DFT results

r²SCAN gives CuNdSrSe₂S (space group Cmcm, #63) a first-neighbor distance r(Cu–S) of 2.44 angstrom, a first-neighbor distance r(Cu–Se) of 2.46 angstrom, a first-neighbor distance r(Nd–S) of 2.84 angstrom and a first-neighbor distance r(Sr–S) of 3.03 angstrom.
r²SCAN gives SrSb₂B₄O₁₂ (space group C2/c, #15) a first-neighbor distance r(B–O) of 1.35 angstrom, a first-neighbor distance r(Sb–O) of 1.95 angstrom and a first-neighbor distance r(Sr–O) of 2.70 angstrom.
r²SCAN gives Ba (space group Cmcm, #63) a Ba–Ba nearest-neighbor distance of 4.42 angstrom.
r²SCAN+rVV10 gives Y₆Si₂PTe₃ (space group C2/m, #12) a first-neighbor distance r(Y–Si) of 2.83 angstrom, a first-neighbor distance r(Y–P) of 2.85 angstrom and a first-neighbor distance r(Y–Te) of 3.12 angstrom.
r²SCAN+U gives Rb2Ni(H2P2O7)2·2H2O (space group P-1) a first-neighbor distance r(H–O) of 0.98 angstrom, a first-neighbor distance r(P–O) of 1.50 angstrom, a first-neighbor distance r(Ni–O) of 2.05 angstrom and a first-neighbor distance r(Rb–O) of 2.89 angstrom.
r²SCAN gives BaCuO2 (space group P63/mmc) a first-neighbor distance r(Cu–O) of 1.72 angstrom and a first-neighbor distance r(Ba–O) of 2.69 angstrom.
r²SCAN predicts that Zn₇AgSr₂ (space group P-4m2, #115) has a Zn–Zn nearest-neighbor distance of 2.55 angstrom, a first-neighbor distance r(Ag–Zn) of 2.62 angstrom and a first-neighbor distance r(Sr–Zn) of 3.35 angstrom.
r²SCAN gives FrSO3F (space group P21/c) a first-neighbor distance r(S–O) of 1.44 angstrom, a first-neighbor distance r(S–F) of 1.62 angstrom and a first-neighbor distance r(Fr–O) of 3.22 angstrom.
r²SCAN predicts that Zn₃Ni₈La₃ (space group Immm, #71) has a Ni–Ni nearest-neighbor distance of 2.42 angstrom, a first-neighbor distance r(Ni–Zn) of 2.43 angstrom and a first-neighbor distance r(La–Ni) of 2.69 angstrom.
r²SCAN gives MgLa₃C (space group Pm-3m, #221) a first-neighbor distance r(La–C) of 2.65 angstrom and a first-neighbor distance r(La–Mg) of 3.75 angstrom.
r²SCAN+rVV10 predicts that CrPSe₄ (space group P-1, #2) has a first-neighbor distance r(P–Se) of 2.16 angstrom and a first-neighbor distance r(Cr–Se) of 2.56 angstrom.
r²SCAN+rVV10 gives LiRbGeBr₄ (space group P2₁/m, #11) a first-neighbor distance r(Li–Br) of 2.41 angstrom, a first-neighbor distance r(Ge–Br) of 2.50 angstrom and a first-neighbor distance r(Rb–Br) of 3.45 angstrom.